Calculated properties

According to r²SCAN, a neutral Sr vacancy in Sr2P2S6 [P21/c] (Sr-rich) has a change of net moment of 0.0 μB.